Calculated properties

We ran r²SCAN on Y2Ni3B6 (Cmmm) and found that its Vzz at the Y nucleus is 3.50 ×10²¹ V/m² and its EFG asymmetry parameter η at the Y site is 0.78.
When Rb2TlAgBr4 (Cmcm) is calculated with r2SCAN+rVV10, the Vzz at the Ag nucleus is -1.06 ×10²¹ V/m² and the EFG asymmetry parameter η at the Ag site is 0.80.
We ran r²SCAN on CuGa3P2Se2 (P-4m2) and found that its Vzz at the Se nucleus is -20.2 ×10²¹ V/m² and its EFG asymmetry parameter η at the Se site is 0.57.
We ran r²SCAN on ordered CaZr0.5Ti0.5GeO5 (P-1) and found that its Vzz at the Ge nucleus is 3.85 ×10²¹ V/m², its EFG asymmetry parameter η at the Ge site is 0.92, its magnitude of the Ge quadrupole coupling constant is 18.3 MHz and its highest Ge NQR frequency is 2.82 MHz.
When RbEu2F7 (Cmmm) is calculated with r²SCAN, the Vzz at the Rb nucleus is -3.89 ×10²¹ V/m², the EFG asymmetry parameter η at the Rb site is 0.88, the magnitude of the Rb quadrupole coupling constant is 12.6 MHz and the highest Rb NQR frequency is 7.04 MHz.
We ran r²SCAN on Co5Ni2Pt (Pmmn) and found that its Vzz at the Ni nucleus is 0.91 ×10²¹ V/m², its EFG asymmetry parameter η at the Ni site is 0.60, its magnitude of the Ni quadrupole coupling constant is 3.55 MHz and its highest Ni NQR frequency is 1.88 MHz.
We ran r²SCAN on MnNi14Ir (Amm2) and found that its Vzz at the Mn nucleus is -1.78 ×10²¹ V/m², its EFG asymmetry parameter η at the Mn site is 0.57, its magnitude of the Mn quadrupole coupling constant is 14.2 MHz and its highest Mn NQR frequency is 4.03 MHz.
We ran r²SCAN on Ba3Ag2Zn4 (C2/m) and found that its Vzz at the Ag nucleus is 10.7 ×10²¹ V/m² and its EFG asymmetry parameter η at the Ag site is 0.02.